## iseite (Mo₃Mn₂O₈)
r2SCAN+U results
stiffness matrix element C11: 322 GPa
stiffness matrix element C12: 134 GPa
stiffness matrix element C13: 113 GPa
stiffness matrix element C33: 228 GPa
stiffness matrix element C44: 39.7 GPa

## Zn₂Pd₂ScLa in P-3m1
DFT (r2SCAN) results
stiffness matrix element C11: 140 GPa
stiffness matrix element C12: 103 GPa
stiffness matrix element C13: 59.9 GPa
stiffness matrix element C33: 94.8 GPa
stiffness matrix element C44: 15.2 GPa
stiffness matrix element C14: 1.1 GPa